Computed values

HSE06 hybrid DFT predicts that Ca2ZrO4 (Pbam, No. 55) has a calculated band-gap energy of 5.47 eV.